According to HSE06 with spin–orbit coupling, hole carriers in rhombohedral diindium trioxide has a thermopower at 900 K for a doping level of 1e+18 cm⁻³ of 937 μV K⁻¹, a thermopower at 900 K for a doping level of 1e+19 cm⁻³ of 739 μV K⁻¹, a thermopower at 900 K for a doping level of 1e+20 cm⁻³ of 540 μV K⁻¹ and a thermopower at 900 K for a doping level of 1e+21 cm⁻³ of 343 μV K⁻¹.